Computed values

* Al2In [R-3m]: OFR2 (remark: doubtful) mean Fermi velocity 10.64 10⁵ m/s
* CdSnSe2 [P4/mmm]: WC (remark: doubtful) mean Fermi velocity 7.308 10⁵ m/s